Compound & Space group & Theory & Remark & Result \\
\hline
Bi3InTa4O16 & P2 & r²SCANh & - & volume of the unit cell (24 atoms) 320.9 Å³ \\
Zn5Se4Te & I-4m2 & r²SCAN & - & volume of the unit cell 476.8 Å³; number of atoms in the cell 20 \\
CaPt3Ge2 & C2/m & r²SCAN & - & volume of the unit cell (Z = 6) 640.1 Å³ \\
PtAl4Ge & P4/mmm & BEEF-vdW & - & volume of the unit cell (6 atoms) 109.6 Å³ \\
ScIn2P2Sb & P-6m2 & PBE+D3(BJ) & - & volume of the unit cell 173.3 Å³; number of atoms in the cell 6 \\
PdCu6Ge & P-6m2 & MACE-MPA-0 (machine-learned potential) & - & volume of the unit cell 102.9 Å³; number of atoms in the cell 8; volume per atom 12.86 Å³ \\
RuCuBi2O6 & R3 & GGA-PBEsol & not the ground state; doubtful: the cell's symmetry or starting geometry may have kept it from a lower structure & volume of the unit cell (hexagonal axes, 30 atoms) 392.4 Å³ \\
Ca4SeTe3 & Cmmm & vdW-DF-cx & - & volume of the unit cell 479.4 Å³; number of formula units Z 2; volume per atom 29.96 Å³ \\
InGa3Al2P6 & Pmm2 & r²SCAN & - & volume of the unit cell 254.0 Å³; number of formula units Z 1 \\
sodium hydroxide & Cmcm & r²SCAN+rVV10 & - & volume of the unit cell (12 atoms) 111.4 Å³; volume per atom 9.280 Å³ \\
B2 NiTi & - & GGA-PBE & - & volume of the unit cell 27.29 Å³; number of atoms in the cell 2 \\
CoCu & P6_3/mmc & r²SCAN & - & volume of the unit cell (Z = 2) 45.06 Å³ \\
Ga6PN3Sb2 & Cm & GGA-PBEsol & - & volume of the unit cell 451.1 Å³; number of atoms in the cell 24 \\
DyCo2Si2 & I4/mmm & SevenNet-l3i5 (machine-learned potential) & - & volume of the unit cell (Z = 2) 146.8 Å³; volume per atom 14.68 Å³ \\
Ag3Bi2SbSe6 & P-3m1 & PET-MAD-S 1.6 (machine-learned potential) & - & volume of the unit cell 294.8 Å³; number of atoms in the cell 12 \\
MnFe2Pt & I-4m2 & GGA-PBEsol & not the ground state & volume of the unit cell 92.50 Å³; number of formula units Z 2 \\